Calculated properties

* NbGa3(001) on an As2Te3(001) substrate: r²SCAN+rVV10 (remark: this method failed a lab check: work of separation) interface separation energy 1.38 J m-2
* HfZrPdZn (P4mm): DFT (r2SCAN) density of states at the Fermi level with spin-orbit coupling 0.71 per eV per atom
* MnSrBaSe3 (Cmcm, #63): r²SCAN+rVV10 ∂E_g/∂p -45.0 meV/GPa, calculated bandgap volume deformation potential α_V 1.44 eV, calculated volume deformation potential of the minimum direct band gap 1.31 eV, d(log moment)/d(log volume) 0.05, inverse volume compressibility 32.0 GPa
* non-crystalline HfO2, Ag in an interstitial position (Ag_i): hybrid DFT (HSE06) (remark: this method failed its lab check; a learned potential made the glass) standard deviation of the (+2/+1) charge transition level above the VBM across sites 0.19 eV, standard deviation of the (+1/0) charge transition level above the VBM across sites 0.22 eV, standard deviation of the (0/-1) charge transition level above the VBM across sites 0.30 eV, standard deviation of the (+1/-1) charge transition level above the VBM across sites 0.25 eV
* Sr2LaGaO5 (Fmmm), Zr on La's site, in the growth that favours it most: r²SCAN with HSE06 band edges formation energy at the VBM for charge state +1 -1.55 eV, formation energy at the VBM for charge state -1 6.36 eV
* AlNaP (C2/m, #12): DFT (r2SCAN) formation energy relative to the convex hull 12 meV per atom, E_coh per atom 3.28 eV/atom, crystal density 2.08 g/cm³
* non-crystalline SiB0.667 (mass density 1.956 g cm⁻³): r²SCAN+rVV10 (remark: a learned potential made the glass) specific heat capacity in the harmonic approximation at 500 K 1.03 J g⁻¹ K⁻¹, specific heat capacity in the harmonic approximation at 600 K 1.07 J g⁻¹ K⁻¹
* ScSbSe3 (P2_1/m, #11), -1% uniaxial deformation along [100]: PET-OMAD-S+D3(BJ) (machine-learned potential) elastic strain energy 0.092 meV per atom, σ (uniaxial, tension positive) -0.392 GPa